Simulation summary

At the a thermal average over PBEsol's bands (fitted to HSE06's, with spin-orbit coupling) level, tetragonal MgGeAs2 in I-42d, tetragonal shows a valence-band conductivity effective mass based on HSE06 bands of 0.363 mₑ.
At the r²SCAN+rVV10 with HSE06 band edges level, Ac vacancy in AcCl3 in P63/m (remark: further charges may be stable) shows a (2-/3-) triple acceptor level above the valence band of 2.56 eV and a (2-/3-) triple acceptor level below the conduction band of 3.81 eV.
According to r²SCAN, orthorhombic Sc3ZrC3O in Pmmm, orthorhombic has a formation energy of -1.4 eV/atom.
At the r²SCAN level, a (210)-oriented surface of orthorhombic SmRhZn in Pnma, orthorhombic (terminated by Rh over Sm) shows a change in distance of the outermost Rh atoms from the slab midplane on relaxation of -0.24 Å.
At the r²SCAN + SOC level, electrons in SrPtO3 in Cmcm (remark: The undoped crystal's own electrons and holes change the coefficient by 10 μV/K or more up to 10¹⁸ per cm³ at 900 K, and the second set's often at heavier doping and lower temperature too. Those values hang on the gap, and on giving electrons and holes the same relaxation time. r2SCAN usually makes a gap too narrow. HSE06 gives these bands a gap of 2.86 eV) shows a Seebeck coefficient (1e+18 cm⁻³ doping, 900 K) of -782 μV/K, a Seebeck coefficient (1e+19 cm⁻³ doping, 900 K) of -631 μV/K, a Seebeck coefficient (1e+20 cm⁻³ doping, 900 K) of -434 μV/K and a Seebeck coefficient (1e+21 cm⁻³ doping, 900 K) of -239 μV/K.
At the r²SCAN level, hexagonal Y3MnInS7 in P6_3, hexagonal shows a ΔE to next VB (same spin) of 0.00 eV.
According to PBE0, the zinc-carbon pair (Zn_In–C_O) in bixbyite In2O3 in Ia-3, cubic has a metastable (4+/3+) transition level above the valence band of 0.86 eV.
According to r²SCAN, NbPtGa2 in P4/mmm (remark: metallic, and in good metals electrons carry most of the heat) has a Pugh's ratio B/G of 3.06, a speed of sound (longitudinal) of 4.72 km/s, a sound velocity vT (shear mode) of 2.25 km/s, a mean sound velocity vm of 2.53 km/s, a θ_Debye of 302 K and a minimum lattice contribution to the thermal conductivity of 0.82 W/(m K).
According to r²SCAN, orthorhombic ScAuAl2 in Cmcm, orthorhombic has a Sc 3d PDOS per atom integrated over occupied states of 1.9, a normalized first moment of the occupied Sc 3d projected density of states about EF of -1.79 eV, an Au 5d PDOS per atom integrated over occupied states of 9.5, a normalized first moment of the occupied Au 5d projected density of states about EF of -5.87 eV, an Al 3p PDOS per atom integrated over occupied states of 2.4 and a normalized first moment of the occupied Al 3p projected density of states about EF of -3.55 eV.
At the r²SCAN+U level, monoclinic MnWMoO6 in Pc, monoclinic shows a stiffness coefficient c11 of 239 GPa, a stiffness coefficient c12 of 160 GPa, a stiffness coefficient c13 of 138 GPa, a stiffness coefficient c22 of 236 GPa, a stiffness coefficient c23 of 138 GPa and a stiffness coefficient c33 of 336 GPa.
At the r²SCAN with HSE06 band edges level, oxygen-site fluorine in M-type HoTaO4 (Wyckoff site 8f, x = 0.16, y = 0.29, z = 0.66, optimal growth conditions for forming this defect) shows a defect formation energy with EF halfway between the VBM and CBM of -0.56 eV.
According to r²SCAN, hexagonal Sr4Zn2AlSi5 in P-6m2, hexagonal has a K0 of 54 GPa.
At the r²SCAN+DMFT at 600 K with a fixed double counting, paramagnetic level, MnRh in Pm-3m (double counting: fixed, kelvin: 600) shows a DMFT spectral gap in the paramagnetic state of 0.0 eV, a maximum persistent local magnetic moment along one axis in the paramagnetic state (DMFT) of 3.78 μB and a largest equal-time local moment along one axis in DMFT of 3.92 μB.
According to r²SCAN+rVV10, R-3m Sr2NBr(10-14) on P63/m Si3N4(10-10) has a W_sep of 1.90 J/m^2, a shortest distance across the interface of 1.69 Å and an interface dipole Δ of -2.19 eV.
At the r²SCAN level, monoclinic CuAu3Al2 in C2/m, monoclinic shows an EFG tensor eigenvalue Vzz for Cu of -2.59 ×10²¹ V/m², a quadrupole asymmetry parameter for copper of 0.41, an absolute value of the nuclear quadrupole coupling constant of copper of 13.8 MHz and a maximum copper nuclear quadrupole resonance (NQR) frequency of 7.08 MHz.
According to r²SCAN+U, monoclinic Bi16Ni7VO48 in C2/m, monoclinic has a K0 of 153 GPa.
At the r²SCAN level, a neutral silicon monovacancy in orthorhombic YNi2Si in Pnma, orthorhombic (under silicon-rich conditions) shows a formation energy before geometry optimization of 3.78 eV.
At the HSE06 + SOC level, conduction-band electrons in BC8 Si shows a Seebeck coefficient (1e+18 cm⁻³ doping, 900 K) of 6 μV/K, a Seebeck coefficient (1e+19 cm⁻³ doping, 900 K) of -9 μV/K, a Seebeck coefficient (1e+20 cm⁻³ doping, 900 K) of -108 μV/K and a Seebeck coefficient (1e+21 cm⁻³ doping, 900 K) of -135 μV/K.
According to r²SCAN + SOC, holes in orthorhombic GeS in Pnma has a Seebeck coefficient (1e+18 cm⁻³ doping, 900 K) of 701 μV/K, a Seebeck coefficient (1e+19 cm⁻³ doping, 900 K) of 513 μV/K, a Seebeck coefficient (1e+20 cm⁻³ doping, 900 K) of 320 μV/K and a Seebeck coefficient (1e+21 cm⁻³ doping, 900 K) of 157 μV/K.
According to r²SCAN, monoclinic Ti2Rh2Zn3 in C2/m, monoclinic has a ρλ along the worst axis of 23.7 ×10⁻¹⁶ Ω m².
According to HSE, oxygen-site nitrogen in cubic Ba2SrSeO6 in Fm-3m, cubic has a (2+/0) transition level above the valence band of 1.58 eV, a (2+/0) transition level below the conduction band of 2.98 eV, a (0/1-) acceptor level above the valence band of 2.25 eV and a (0/1-) acceptor level below the conduction band of 2.32 eV.
According to r²SCAN+rVV10, C49 zirconium disilicide (001)/zircon-type hafnium silicate (110) has a shortest distance across the interface of 1.82 Å and an interface dipole Δ of 0.30 eV.
According to HSE, oxygen-site chlorine in triclinic Tl2(IO3)3 in P-1, triclinic (Wyckoff position 2i (0.41, 0.2, 0.41)) has a (1+/1-) transition level above the valence band of 2.15 eV and a (1+/1-) transition level below the conduction band of 0.81 eV.
According to HSE, tetragonal Ti4HfRu in P4/mmm, tetragonal has a D(E) averaged from about 0.2 eV below to about 0.2 eV above EF of 0.765 states/eV per atom, a shear modulus (VRH average) of 75.64 GPa, a VRH-averaged elastic modulus E of 192.0 GPa, a c11 of 283.6 GPa, a c12 of 58.99 GPa and a c13 of 97.48 GPa.
According to HSE, O vacancy in amorphous InGaZnO4 (mean over sites) (remark: this method failed its lab check; a learned potential made the glass; only 4 of 12 sites gave a value) has a (2+/1+) double donor level above the valence band of 3.15 eV, a (2+/1+) double donor level below the conduction band of -0.41 eV, a (1+/0) donor level above the valence band of 2.36 eV and a (1+/0) donor level below the conduction band of 0.38 eV.
At the r²SCAN level, a (001)-oriented surface of orthorhombic TiPt2 in Immm, orthorhombic shows an E_surf of 2.1 J/m^2.
At the r²SCAN+rVV10 level, trigonal silica(01-11)/tetragonal InGaAs2(100) [zincblende (110)] shows a shortest distance across the interface of 1.83 Å.
According to r²SCAN+U, monoclinic Sr2La2CuMnO8 in C2/m, monoclinic has an E above hull of 7 meV/atom and a crystal density of 6.26 g cm⁻³.
At the r²SCAN+rVV10 level, a (10-1)-oriented surface of monoclinic CrTi2S6 in C2/m, monoclinic (terminated by S over S, Ti and S) shows a local magnetic moment of the topmost Cr atoms of 2.52 μB.
According to r²SCAN+rVV10, orthorhombic PaS2Cl in Cmcm, orthorhombic has an EFG tensor eigenvalue Vzz for S of -1.44 ×10²¹ V/m², a quadrupole asymmetry parameter for sulfur of 0.85, an absolute value of the nuclear quadrupole coupling constant of sulfur of 2.42 MHz, a maximum sulfur nuclear quadrupole resonance (NQR) frequency of 1.35 MHz, an EFG tensor eigenvalue Vzz for Cl of -9.39 ×10²¹ V/m² and a quadrupole asymmetry parameter for chlorine of 0.00.
At the r²SCAN+rVV10 level, rhombohedral alumina(0001)/rhombohedral MgPdF6(0001), coincidence cell 2 shows a W_sep of 1.51 J/m^2, a shortest distance across the interface of 1.96 Å and an interface dipole Δ of -1.68 eV.
According to r²SCAN, Sc2Fe3Si3 in Cmcm has a crystal density of 4.83 g cm⁻³, an energy relative to competing phases of 134 meV/atom, an energy of cohesion of 4.95 eV/atom and a DOS at the Fermi level of 0.40 per eV per atom.